First-principles data

Compound & Symmetry & Functional & Result \\
\hline
BaAs2F8 & C2/m & r²SCAN+rVV10 & NN As–F separation 1.77 Å; NN Ba–F separation 2.88 Å \\
InNi9Sb2 & P4/mmm & r²SCAN & NN Ni–Sb separation 2.57 Å; first-neighbor distance r(Ni–Ni) 2.58 Å; NN Ni–In separation 2.61 Å \\
GdHf4La3O14 & R-3m & r²SCAN & NN Hf–O separation 2.08 Å; NN Gd–O separation 2.24 Å; NN La–O separation 2.35 Å \\
LiN3Si2 & Cmc2_1 & r²SCAN & NN Si–N separation 1.68 Å; NN Li–N separation 2.06 Å \\
O7Si2UYb & C2 & r²SCAN+U & NN Si–O separation 1.63 Å; NN Yb–O separation 2.28 Å; NN U–O separation 2.30 Å \\
Hf2RuZn & P4/mmm & r²SCAN & NN Hf–Ru separation 2.80 Å; NN Hf–Zn separation 2.85 Å \\
CuHf4Si & P4/mcc & r²SCAN & first-neighbor distance r(Cu–Cu) 2.59 Å; first-neighbor distance r(Si–Si) 2.59 Å; NN Hf–Cu separation 2.79 Å \\
CuO8S2Zn & C2/m & r²SCAN & NN S–O separation 1.46 Å; NN Cu–O separation 1.90 Å; NN Zn–O separation 1.99 Å \\